Computed values

| crystal | symmetry | system | theory | theoretical band gap [eV] | measured |
|---|---|---|---|---|---|
| Hg3ZnS4 | P-43m | - | HSE06 | 1.04 | - |
| Rh7Bi4S4 | C2/m | - | r2SCAN | 0.00 | - |
| SeS2 | P6_3/mmc, hexagonal | - | TASK | 0.32 | - |
| Al4CuCo2Ir | R-3m, rhombohedral | - | MS-B86bl | 0.00 | - |
| Al3Ga3SrBa3O12Te | P1, triclinic | - | HSE06 | 3.29 | - |
| Ca4Cu | Pm-3m | - | HSE06 | 0.00 | - |
| Ti3Ge | Pm-3n, cubic | - | PBEsol+SOC | 0.00 | - |
| SnZrSe4 | Cmc2_1, orthorhombic | - | GLLB-SC | 1.01 | - |
| (110)-oriented GaRh2Ta surface | P4/mmm, tetragonal | t_film = 6.1 Å | HISS+SOC | 0.00 | - |
| NiCoGe | Pmc2_1, orthorhombic | - | PBEsol | 0.00 | - |
| beta-Ga2O3 | C2/m, monoclinic | - | HSE06 | 4.12 | band gap = 4.7 eV (β, approximate) |
| GaIn2S | Cmcm, orthorhombic | (010)-plane biaxial strain: -1% | HSE06 | 0.00 | - |